When KCuCrF6 in P-1 is calculated with DFT (r2SCAN), the density is 3.49 g/cm³, the energy above competing phases is 6 meV/atom and the cohesive energy is 4.20 eV/atom.

When BiScNb2O8 in C2 is calculated with DFT (r2SCAN), the volume is 12.1 Å³/atom.